We ran LDA on Sn₃AuBa (I4mm) and found that its cell volume is 269.3 Å³ and its number of atoms in the cell is 10.

We ran SevenNet-0 (machine-learned potential) on Hf2PtH2 (I4/mmm) and found that its cell volume is 130.9 Å³, its number of atoms in the cell is 10 and its volume per atom is 13.09 Å³.